indium phosphide, -0.75% biaxial strain in the (111) plane
functional: DFT (PBE)
calculated band gap: 0.5 eV
expt.: unstrained InP (cubic (-43m), F-43m): band gap 1.35 eV

GaSbSTe2 in R3m, #160
functional: WC
calculated band gap: 0.0 eV

GaCu2InO4 in P-3m1
functional: r²SCAN+D3(BJ)
calculated band gap: 0.8 eV

cubic BAs in F-43m, -2.4% biaxial strain in the (111) plane
functional: GW (G0W0 from PBEsol)
calculated band gap: 1.6 eV
expt.: unstrained BAs (F-43m): band gap 1.8 eV (approximate value)

Ga6MgCaB2 in P3m1, #156
functional: r2SCAN meta-GGA
calculated band gap: 0.0 eV

pyrochlore Hf2Sm2O7
functional: HSE06 hybrid DFT
remark: 4f levels left out
calculated band gap: 5.2 eV

indium fluoride in Pm-3m, #221, on the lattice of ScF3
functional: HSEsol
calculated band gap: 6.3 eV
expt.: unstrained InF3 (R-3c): band gap 8.2 eV

WO2Cl2·H2O in Pmn2_1, #31
functional: HSE06 hybrid DFT
calculated band gap: 3.5 eV

orthorhombic strontium stannate in Pnma, #62
functional: DD-r²SCANH with spin-orbit coupling
calculated band gap: 4.8 eV
expt.: band gap 4.16 eV

CuBaLi3Se3 in Pmm2, #25
functional: DD-r²SCANH with spin-orbit coupling
calculated band gap: 2.3 eV

LuCa2AsO6 in R-3, #148
functional: G0W0 with spin-orbit coupling
calculated band gap: 6.4 eV

Si3AsP2Cl3 in P31m, #157, start: r²SCAN
functional: GW (G0W0 from r²SCAN)
calculated band gap: 3.7 eV